First-principles data

Formula  Symmetry  System  Method  Index of refraction at λ = 193 nm (if hν is below the direct bandgap)  Refractive-index anisotropy Δn at 193 nm (when below the direct energy gap)
rhombohedral MgAl10O16  R3m, No. 160  gap: HSE06, wavelength: 193, thickness: 500  r²SCAN with independent particles and HSE06's gap, at 193 nm  1.84  0.005